With r2SCAN, we obtain for Cu4In2SnSb (copper indium tin antimonide) in Pm a cell volume (Z = 1) of 144.1 Å³.

Calculations on In2WO6 (indium tungsten oxide) in P2_12_12_1 with r2SCAN yield a cell volume of 884.9 Å³, a number of atoms in the cell of 72 and a volume per atom of 12.29 Å³.

Calculations on rock salt cadmium selenide with MACE-MPA-0 (machine-learned potential) yield a cell volume of 189.3 Å³ and a number of atoms in the cell of 8.

With PBE+U, we obtain for Fe3PbSeO8 in Fdd2 a cell volume of 1412 Å³ and a number of formula units Z of 8.

Calculations on the Lu-Y-In compound LuYIn6 in P4/mmm with PBEsol yield a cell volume of 187.8 Å³ and a number of atoms in the cell of 8.

With PET-MAD-S 1.6 (machine-learned potential), we obtain for the Ag-Al compound AgAl6 in R-3 a cell volume (hexagonal axes) of 336.9 Å³, a number of formula units Z of 3 and a volume per atom of 16.04 Å³.

With rigid-ion Morse (force field), we obtain for CoCaCr4O8 (cobalt calcium chromium oxide) in F-43m (remark: not the ground state) a cell volume (56 atoms) of 639.7 Å³ and a volume per atom of 11.42 Å³.

With PET-OMat-S (machine-learned potential), we obtain for Pt2AgB (platinum silver boride) in R3m a cell volume (hexagonal axes) of 177.0 Å³ and a number of formula units Z of 3.

Calculations on pyroxene CaZnGe2O6 with r2SCAN yield a cell volume (Z = 4) of 477.6 Å³ and a volume per atom of 11.94 Å³.

With BEEF-vdW, we obtain for the Y-Rh-Zn compound Y3RhZn2 in P4/mmm a cell volume of 132.9 Å³ and a number of formula units Z of 1.

With PET-OMat-S (machine-learned potential), we obtain for wurtzite zinc(II) oxide a cell volume (Z = 2) of 49.64 Å³.

Calculations on PbGe3Se3Te in P4/mmm with MACE-MPA-0 (machine-learned potential) yield a cell volume (Z = 1) of 208.2 Å³.

Calculations on GeSc3SbS7 in P3m1 with LDA yield a cell volume of 242.7 Å³ and a number of formula units Z of 1.

Calculations on Ge3Si in R3m with PBEsol+D3(BJ)-ATM yield a cell volume (hexagonal axes) of 258.3 Å³ and a number of formula units Z of 3.

Calculations on NaTiNb2O6 (sodium titanium niobium oxide) in P4/mmm with MACE-MPA-0 (machine-learned potential) yield a cell volume of 128.7 Å³ and a number of formula units Z of 1.

Calculations on zirconium(IV) sulfide (ZrS2) in Fd-3m with SevenNet-0 (machine-learned potential) yield a cell volume (Z = 16) of 1146 Å³.

Calculations on Ba7Al4Sb9 (barium aluminum antimonide) in Pmmn with r²SCAN+rVV10 yield a cell volume of 1413 Å³ and a number of formula units Z of 2.

With HSE06, we obtain for Cu2Al2SeS3 in C2 a cell volume (16 atoms) of 311.0 Å³ and a volume per atom of 19.44 Å³.

Calculations on CdHg2Zn2Se5 in R3m with Stillinger-Weber (force field) yield a cell volume (hexagonal axes) of 771.8 Å³ and a number of atoms in the cell of 30.

With revPBE, we obtain for MgZnO2 (magnesium zinc oxide) in P3m1 a cell volume of 50.83 Å³, a number of atoms in the cell of 4 and a volume per atom of 12.71 Å³.

Calculations on BaSrHf2O6 in P4/mmm with r²SCAN+rVV10 yield a cell volume of 140.4 Å³ and a number of formula units Z of 1.

Calculations on LaGaOSe2 in Pca2_1 with r2SCAN yield a cell volume (20 atoms) of 441.0 Å³ and a volume per atom of 22.05 Å³.

Calculations on Na2MgPdH4 in P4/mmm with r²SCANh yield a cell volume of 100.2 Å³ and a number of atoms in the cell of 8.

Calculations on the Pt-Pd compound PtPd3 in P-6m2 with PBEsol yield a cell volume of 58.73 Å³ and a number of atoms in the cell of 4.